Computed values

Within PBEsol+SOC, Sr2PoS in P4/mmm is found to have a unit cell volume (4 atoms) of 132.4 Å³.
Zr3IrRh2Zn3 in P-62m, No. 189 was studied in BEEF-vdW, where its conventional cell volume (9 atoms) equals 155.2 Å³ and its volume per atom equals 17.25 Å³.